DFT results

r2SCAN+rVV10 gives the (11-1) surface of Zn2SbN3 in Cc (remark: may be polar) a surface energy per unit area of 1.36 J/m2.
mBEEF predicts that a (10-10) slab of PbCs2F6 in P-3m1 (film thickness 11.1 Å) (remark: doubtful: it includes the strain energy of another functional's geometry) has a surface energy per unit area of 0.21 J/m2.
r2SCAN predicts that a (301) slab of Th2YSi2 in P4/mbm has a surface energy per unit area of 1.44 J/m2.
r2SCAN predicts that a (151) slab of AlTiGe in Cmcm has a surface energy per unit area of 1.47 J/m2.
r2SCAN+rVV10 predicts that a (113) slab of Al2Ir4Ta3Sb3 in Fmm2 (remark: may be polar) has a surface energy per unit area of 2.29 J/m2.
r2SCAN predicts that the (130) surface of Hf4In5Al in P4/m has a surface energy per unit area of 1.39 J/m2.
r2SCAN predicts that a (111) slab of Heusler SnMnCo2 (a half-occupied layer of Mn termination above Co) has a surface energy per unit area of 2.20 J/m2.
r2SCAN predicts that a (0001) slab of GaTa2C MAX phase has a surface energy per unit area of 2.48 J/m2.
r2SCAN gives a (211) slab of TiYNaO4 in Pbcm (Na2O termination above 2 O) a surface energy per unit area of 1.14 J/m2.
N12 predicts that a (101) slab of AlCu4 in I4/m (film thickness 9.2 Å) (remark: doubtful: it includes the strain energy of another functional's geometry) has a surface energy per unit area of 1.76 J/m2.
r2SCAN+rVV10 gives a (13-1) slab of thionyl fluoride in Cm (remark: perhaps lowered by a distortion) a surface energy per unit area of 0.13 J/m2.
PBEsol predicts that the (010) surface of W2MoVO8 in Cmmm (3.4 Å film) has a surface energy per unit area of 1.26 J/m2.
r2SCAN gives a (001) slab of HgCuAgGeS4 in I-4 a surface energy per unit area of 0.33 J/m2.
r2SCAN predicts that a (100) slab of Sc2GeO5 in C2/c has a surface energy per unit area of 1.10 J/m2.
r2SCAN gives a (111) slab of cubic Laves phase Fe2Sc a surface energy per unit area of 2.10 J/m2.
r2SCAN gives a (011) slab of Sn2CaBa3 in Ibam (Sn termination above Ba) a surface energy per unit area of 0.51 J/m2.
r2SCAN+rVV10 predicts that a (001) slab of La5P4Se in Immm (a half-occupied layer of LaSe termination above P) has a surface energy per unit area of 1.05 J/m2.
r2SCAN gives a (310) slab of orthorhombic bismuth metasilicate in Cmc21 a surface energy per unit area of 0.68 J/m2.
r2SCAN predicts that a (103) slab of Sn4Ni4Ta3 in I-42m (without spin polarization) has a surface energy per unit area of 1.87 J/m2.
r2SCAN+rVV10 gives a (311) slab of Al2Sc6O in Fm-3m a surface energy per unit area of 1.69 J/m2.
r2SCAN gives a (111) slab of NbHf3O in Pm-3m (a half-occupied layer of O termination above Hf3Nb) a surface energy per unit area of 2.02 J/m2.
PBEsol predicts that a (100) slab of Na7O6P in P213 has a surface energy per unit area of 0.49 J/m2.
r2SCAN+rVV10 predicts that the (11-2) surface of TlI2 in P21/c has a surface energy per unit area of 0.20 J/m2.
PBEsol gives a (10-1) slab of Zr4CdN6 in C2/m a surface energy per unit area of 1.16 J/m2.